Computed values

Compound	Symmetry	Method	Result
La$_{2}$RhAg	R3m, rhombohedral	r2SCAN meta-GGA	V$_{zz}$ at the Rh nucleus -4.68 ×10²¹ V/m²; asymmetry parameter of the electric field gradient at Rh 0.00; V$_{zz}$ at the Ag nucleus -1.21 ×10²¹ V/m²; asymmetry parameter of the electric field gradient at Ag 0.00
Y2TiNbGe2	P-4m2	r2SCAN meta-GGA	V$_{zz}$ at the Y nucleus -2.81 ×10²¹ V/m²; asymmetry parameter of the electric field gradient at Y 0.07; V$_{zz}$ at the Ti nucleus 1.67 ×10²¹ V/m²; asymmetry parameter of the electric field gradient at Ti 0.00; absolute value of eQV_zz/h at the titanium nucleus 9.97 MHz; highest nuclear quadrupole resonance frequency of titanium 2.14 MHz
Sc3CSe	P21/m	r2SCAN meta-GGA	V$_{zz}$ at the C nucleus 0.63 ×10²¹ V/m²; asymmetry parameter of the electric field gradient at C 0.22; V$_{zz}$ at the Se nucleus -6.54 ×10²¹ V/m²; asymmetry parameter of the electric field gradient at Se 0.17
BaPtPb$_{3}$	I4mm, tetragonal	r2SCAN meta-GGA	V$_{zz}$ at the Ba nucleus 1.72 ×10²¹ V/m²; asymmetry parameter of the electric field gradient at Ba 0.00; absolute value of eQV_zz/h at the barium nucleus 9.81 MHz; highest nuclear quadrupole resonance frequency of barium 4.90 MHz
SrLaGa	Pnma, orthorhombic	r2SCAN meta-GGA	V$_{zz}$ at the Sr nucleus -1.48 ×10²¹ V/m²; asymmetry parameter of the electric field gradient at Sr 0.64; absolute value of eQV_zz/h at the strontium nucleus 10.9 MHz; highest nuclear quadrupole resonance frequency of strontium 1.75 MHz; V$_{zz}$ at the La nucleus 7.56 ×10²¹ V/m²; asymmetry parameter of the electric field gradient at La 0.24
FeGeF6	P-1	r2SCAN+U	V$_{zz}$ at the Fe nucleus 20.5 ×10²¹ V/m²; asymmetry parameter of the electric field gradient at Fe 0.08; V$_{zz}$ at the Ge nucleus 1.78 ×10²¹ V/m²; asymmetry parameter of the electric field gradient at Ge 0.58; absolute value of eQV_zz/h at the germanium nucleus 8.43 MHz; highest nuclear quadrupole resonance frequency of germanium 1.37 MHz
PtCuAu	I4mm, tetragonal	r2SCAN meta-GGA	V$_{zz}$ at the Cu nucleus -0.54 ×10²¹ V/m²; asymmetry parameter of the electric field gradient at Cu 0.00; absolute value of eQV_zz/h at the copper nucleus 2.87 MHz; highest nuclear quadrupole resonance frequency of copper 1.43 MHz
La$_{2}$RuRh$_{3}$As$_{4}$	P$\bar{4}$m2, tetragonal	r2SCAN meta-GGA	V$_{zz}$ at the La nucleus 0.41 ×10²¹ V/m²; asymmetry parameter of the electric field gradient at La 0.87; absolute value of eQV_zz/h at the lanthanum nucleus 2.03 MHz; highest nuclear quadrupole resonance frequency of lanthanum 0.399 MHz; V$_{zz}$ at the Ru nucleus -5.64 ×10²¹ V/m²; asymmetry parameter of the electric field gradient at Ru 0.00
Nb$_{3}$Sb$_{2}$S$_{6}$	P6$_{3}$/mcm, hexagonal	r2SCAN meta-GGA	V$_{zz}$ at the Nb nucleus -5.08 ×10²¹ V/m²; asymmetry parameter of the electric field gradient at Nb 0.27; absolute value of eQV_zz/h at the niobium nucleus 39.3 MHz; highest nuclear quadrupole resonance frequency of niobium 6.52 MHz; V$_{zz}$ at the Sb nucleus 28.9 ×10²¹ V/m²; asymmetry parameter of the electric field gradient at Sb 0.00
MgAu$_{5}$In$_{2}$	I4/mmm, tetragonal	r2SCAN meta-GGA	V$_{zz}$ at the Mg nucleus 0.34 ×10²¹ V/m²; asymmetry parameter of the electric field gradient at Mg 0.00; absolute value of eQV_zz/h at the magnesium nucleus 1.65 MHz; highest nuclear quadrupole resonance frequency of magnesium 0.496 MHz; V$_{zz}$ at the In nucleus -1.15 ×10²¹ V/m²; asymmetry parameter of the electric field gradient at In 0.00
SrCaCoF$_{6}$	P$\bar{3}$1c, trigonal	r2SCAN+U	V$_{zz}$ at the F nucleus 4.63 ×10²¹ V/m²; asymmetry parameter of the electric field gradient at F 0.47
Sr$_{6}$Ca$_{2}$MnFe$_{7}$O$_{24}$	Cmm2, orthorhombic	r2SCAN+U	V$_{zz}$ at the Ca nucleus -0.27 ×10²¹ V/m²; asymmetry parameter of the electric field gradient at Ca 0.27; absolute value of eQV_zz/h at the calcium nucleus 0.262 MHz; highest nuclear quadrupole resonance frequency of calcium 0.056 MHz; V$_{zz}$ at the Mn nucleus 0.13 ×10²¹ V/m²; asymmetry parameter of the electric field gradient at Mn 0.61